Q: What does r2SCAN+D3(BJ) give for the lanthanum gold selenide LaAuSe$_{2}$ (Pnnm, orthorhombic)?
A: The electron effective mass is 0.41 electron masses.

Q: What does r2SCAN meta-GGA give for intermetallic YPdGa (Pnma, orthorhombic)?
A: The rms displacement at 298 K (Y, a) is 0.091 Å, the rms displacement at 298 K (Y, b) is 0.096 Å, the rms displacement at 298 K (Y, c) is 0.094 Å, the rms displacement at 298 K (Pd, a) is 0.108 Å, the rms displacement at 298 K (Pd, b) is 0.086 Å and the rms displacement at 298 K (Pd, c) is 0.093 Å.

Task: estimate the r2SCAN+rVV10 result for K2CaZnP2 (Ibam).
Answer: electron effective mass 0.37 electron masses

Q: What does HSE06 hybrid DFT give for the KPrS$_{2}$O$_{8}$ (011) surface (P$\bar{1}$, triclinic) (K-terminated, with O beneath, from the bulk band edges) (remark: 4f levels left out)?
A: The surface ionization energy is 7.30 eV.

Task: estimate the HSE06 hybrid DFT result for the calcium lead fluoride CaPb$_{3}$F$_{8}$ (Pm$\bar{3}$m, cubic).
Answer: formation energy -2.80 eV per atom

Q: What does r2SCAN meta-GGA give for the bismuth palladium iridium oxide BiPdIr$_{2}$O$_{6}$ (Cmmm, orthorhombic)?
A: The bulk modulus is 222 GPa.

Task: estimate the r2SCAN meta-GGA result for intermetallic Rh$_{7}$Al (Fm$\bar{3}$m, cubic).
Answer: interband ε2 (0.5 eV) 147, interband ε2 (0.75 eV) 63, interband ε2 (1 eV) 49, interband ε2 (1.25 eV) 47, interband ε2 (1.5 eV) 46 and interband ε2 (2 eV) 23

Task: estimate the r2SCAN meta-GGA result for Pb$_{2}$B$_{2}$O$_{5}$ (P1, triclinic).
Answer: electron density of states mass 1.4 m_e, effective density of conduction states at 300 K 3.9e+19 per cm³, distance to the next conduction band 0.95 eV, hole mass 5.0 m_e, hole density of states mass 5.1 m_e and effective density of valence states at 300 K 2.9e+20 per cm³

Task: estimate the r2SCAN+rVV10 result for the barium zinc antimonide BaZn$_{3}$Sb$_{3}$ (R$\bar{3}$, rhombohedral).
Answer: quadrupole coupling size (Zn) 2.79 MHz, highest NQR line (Zn) 0.780 MHz, field gradient Vzz (Sb) -12.3 ×10²¹ V/m², field gradient's asymmetry (Sb) 0.70, quadrupole coupling size (Sb) 162 MHz and highest NQR line (Sb) 45.0 MHz

Task: estimate the r2SCAN+rVV10 result for non-crystalline Zr$_{0.42}$Te$_{0.58}$O$_{x}$ (remark: a learned potential made the glass).
Answer: density 5.26 g/cm³

Task: estimate the r2SCAN meta-GGA result for the titanium tin oxide Ti$_{3}$Sn$_{7}$O$_{20}$ (Cmmm, orthorhombic).
Answer: hole mass (along a) 1.5 m_e, hole mass (along b) 1.6 m_e and hole mass (along c) 3.3 m_e

Q: What does r2SCAN meta-GGA give for K2Ge(IO3)6 (R-3)?
A: The distance to the next valence band is 0.00 eV.

Q: What does rVV10 give for intermetallic RhNi$_{4}$ (I4/mmm, tetragonal) (under biaxial strain of -1% in the (001) plane) (remark: doubtful: the k-mesh, or the interpolation on it, may be too coarse)?
A: The magnetocrystalline anisotropy (positive for an easy axis) is 0.032 meV/atom and the magnetocrystalline anisotropy per volume (positive for an easy axis) is 0.438 MJ/m³.

Task: estimate the r2SCAN meta-GGA result for calcite lutetium borate.
Answer: field gradient Vzz (Lu) -10.5 ×10²¹ V/m², field gradient's asymmetry (Lu) 0.00, quadrupole coupling size (Lu) 886 MHz, highest NQR line (Lu) 190 MHz, field gradient Vzz (B) 2.74 ×10²¹ V/m² and field gradient's asymmetry (B) 0.00

Task: estimate the rev-vdW-DF2 result for Mo$_{2}$W$_{2}$SSe$_{7}$ (P3m1, trigonal).
Answer: hole mass (harmonic mean over directions) 1.206 m_e

Q: What does r2SCAN+rVV10 give for amorphous As47Ge22Se31 (remark: a learned potential made the glass)?
A: The electronic dielectric constant is 11.4 and the static dielectric constant is 17.7.

Task: estimate the r2SCAN meta-GGA result for intermetallic Sc$_{3}$Pd (Pnma, orthorhombic).
Answer: unscreened plasma energy of free electrons 1.96 eV, least unscreened plasma energy over polarisations 1.82 eV, lowest plasmon 12.16 eV, plasmonic quality −ε1/ε2 at 633 nm 0.15, sunlight absorbed by an opaque piece 46 % and daylight through a 10 nm film 29 %

Task: estimate the r2SCAN+rVV10 result for SbSiTe3 (R-3, No. 148) (600 K).
Answer: lattice thermal conductivity 1.0 W/(m K), isotopically pure lattice thermal conductivity 1.0 W/(m K), lattice thermal conductivity in 100 nm grains 0.84 W/(m K), lattice thermal diffusivity 0.82 mm²/s, isochoric heat capacity 1.26 MJ/(m³ K) and heat capacity weighted anharmonic linewidth percent of frequency 4.1

Task: estimate the r2SCAN+U result for TaCu$_{2}$LaRa$_{2}$O$_{8}$ (P4/mmm, tetragonal).
Answer: electrons per atom (filled shells, Ta 5d) 2.4, band centre from the valence band top (filled shells, Ta 5d) -3.96 eV, electrons per atom (filled shells, O 2p) 5.1 and band centre from the valence band top (filled shells, O 2p) -2.19 eV

Task: estimate the r2SCAN meta-GGA result for intermetallic Ta$_{2}$WTi (P4/mmm, tetragonal).
Answer: density of states within about 0.4 eV of the Fermi level 1.268 states/eV per atom

Task: estimate the r2SCAN+rVV10 result for LaSrAsSe (R3m, rhombohedral) (absolute temperature 300 K).
Answer: frequency below which heat is carried (50%) 71 cm-1 and frequency below which heat is carried (90%) 112 cm-1

Task: estimate the r2SCAN+rVV10 result for BaSiSe3 (P21/c).
Answer: electron mass (at 4° from c) 1.0 m_e, electron mass (along b) 4.6 m_e and electron mass (at 4° from the normal to the bc plane) 5.7 m_e

Q: What does r2SCAN meta-GGA give for intermetallic Ta$_{2}$Ni$_{3}$ (P4/nmm, tetragonal)?
A: The shear modulus is 90.7 GPa, the Young's modulus is 241 GPa, the Poisson ratio is 0.33, the density is 13.3 g/cm³, the hydrostatic bulk modulus is 232 GPa and the universal anisotropy index is 0.74.

Task: estimate the r2SCAN+rVV10 with HSE06 band edges result for a monoclinic BiVO$_{4}$(110)/triclinic Te$_{3}$SeO$_{8}$(001) stack.
Answer: valence offset (film less substrate) 0.468 eV and conduction offset (film less substrate) -0.310 eV

Q: What does r2SCAN+rVV10 give for Pm-3m BaNbO3(100) on P63/mmc PtSb(10-10)?
A: The work of separation is 1.21 J/m², the shortest distance across is 3.06 Å and the contact potential is -2.53 eV.

Q: What does r2SCAN+rVV10 shifted to the HSE06 gap give for In$_{2}$ZnTeS$_{3}$ (P1, triclinic)?
A: The theoretical onset above band gap is 0.13 eV, the onset of direct absorption at 10 per μm is 3.08 eV, the direct absorption at 589 nm is 0.82 per μm and the efficiency of an ideal solar cell 0.5 μm thick by direct absorption is 18.3 %.

Task: estimate the r2SCAN meta-GGA result for the magnesium zinc oxide Mg$_{3}$ZnO$_{4}$ (P$\bar{4}$3m, cubic).
Answer: nearest neighbours (Mg–O) 1.97 Å and nearest neighbours (Zn–O) 1.99 Å

Q: What does r2SCAN meta-GGA give for the sodium cadmium fluoride Na$_{2}$Cd$_{2}$F$_{7}$ (Cmmm, orthorhombic)?
A: The electrons per atom (filled shells, Cd 4d) is 9.9, the band centre from the Fermi level (filled shells, Cd 4d) is -4.96 eV, the electrons per atom (filled shells, F 2p) is 5.7 and the band centre from the Fermi level (filled shells, F 2p) is -1.54 eV.

Q: What does r2SCAN meta-GGA give for intermetallic BaPd$_{2}$InSn (P4/nmm, tetragonal)?
A: The unscreened plasma energy of free electrons is 4.40 eV, the least unscreened plasma energy over polarisations is 2.45 eV, the lowest plasmon is 10.37 eV, the plasmonic quality −ε1/ε2 at 633 nm is 1.2, the sunlight absorbed by an opaque piece is 33 % and the daylight through a 10 nm film is 47 %.

Q: What does r2SCAN+rVV10 give for GaLiPo$_{2}$ (I$\bar{4}$2d, tetragonal)?
A: The distance to the next valence band is 0.15 eV.

Task: estimate the r2SCAN+U result for BiMnO$_{3}$ (bismuth manganite) (P2$_{1}$/c, monoclinic).
Answer: sizes of spin moments (with spin-orbit coupling, Mn) 3.40 μB

Q: What does r2SCAN meta-GGA give for the (001) surface of Ba3SrIr2O9 (C2/c) (ending in half a plane of BaO over O and Ir)?
A: The tensile surface stress averaged over directions is -1.2 N/m.